DFT results

DFT-PBEsol gives FeSSe (space group #31) (strained +2.25% in shear between [010] and [001]) a lowest optical phonon at the zone centre (negative if imaginary) of 164.3 cm⁻¹, a mean lattice thermal conductivity at 300 K of 29.53 W/(m K) and a mean lattice thermal conductivity at 300 K with a single isotope of each element of 32.95 W/(m K). DFT-r2SCAN predicts that As2BiGd3 (space group #164) has a lowest optical phonon at the zone centre (negative if imaginary) of 71.96 cm⁻¹. r²SCAN+D3(BJ) gives Ca2O7Sn2Sr (space group #139) a lowest optical phonon at the zone centre (negative if imaginary) of -75.54 cm⁻¹, a mean electronic relative permittivity of 3.690, a long-wavelength refractive index (mean over directions) of 1.921 and a birefringence (extraordinary less ordinary index) of 0.022. DFT-r2SCAN gives BaCuLaO4 (space group #107) (+3% (001) biaxial strain) a lowest optical phonon at the zone centre (negative if imaginary) of 81.03 cm⁻¹. DFT-r2SCAN gives Ag2BeSnTe4 (space group #121) (strained +1.5% in shear between [100] and [001]) a lowest optical phonon at the zone centre (negative if imaginary) of 37.94 cm⁻¹. PET-OMAD-S+D3(BJ) (machine-learned potential) predicts that As4S3O (space group P1) (+3% biaxial strain in the (001) plane) has a lowest optical phonon at the zone centre (negative if imaginary) of 44.55 cm⁻¹. DFT-r2SCAN gives Ba2KO5Ta (space group #71) a lowest optical phonon at the zone centre (negative if imaginary) of 34.96 cm⁻¹, a mean electronic relative permittivity of 3.820 and a long-wavelength refractive index (mean over directions) of 1.955. DFT-PBEsol predicts that Hf2Si2SeS (space group P4mm) (on the lattice of Hf2Ge2SeS) has a lowest optical phonon at the zone centre (negative if imaginary) of 91.21 cm⁻¹. DFT-PBEsol predicts that Ga5N2P2As (space group R3m) has a lowest optical phonon at the zone centre (negative if imaginary) of 49.39 cm⁻¹. SOGGA predicts that LiZrPdGa (space group F-43m) has a lowest optical phonon at the zone centre (negative if imaginary) of 170.9 cm⁻¹ and a birefringence (extraordinary less ordinary index) of 0.000. HSE12s predicts that CaLaRu2Sn2 (space group #99) (ε_biax = +4.5% in the (001) plane, all other strains zero) has a lowest optical phonon at the zone centre (negative if imaginary) of 74.70 cm⁻¹. DFT-HSE06 gives CGe4Sn (space group #119) (under 3 GPa) a lowest optical phonon at the zone centre (negative if imaginary) of 54.39 cm⁻¹. DFT-r2SCAN predicts that Ga2AlP2As (space group I-4m2) has a lowest optical phonon at the zone centre (negative if imaginary) of 88.73 cm⁻¹, a mean lattice thermal conductivity at 300 K of 32.92 W/(m K), a lattice thermal conductivity across the c axis at 300 K of 36.81 W/(m K) and a mean lattice thermal conductivity at 300 K with a single isotope of each element of 33.52 W/(m K). DFT-r2SCAN predicts that Cu3O2Tl (space group #164) (remark: doubtful: it relaxed to a cell whose proportions differ from the given one's by over 8%) has a lowest optical phonon at the zone centre (negative if imaginary) of 33.55 cm⁻¹. AM05 predicts that Cl4Rb2S (space group #139) has a lowest optical phonon at the zone centre (negative if imaginary) of 36.77 cm⁻¹. DFT-HSE06 predicts that F6NiZr (space group #225) (+1.5% (001) biaxial strain) has a lowest optical phonon at the zone centre (negative if imaginary) of 48.97 cm⁻¹.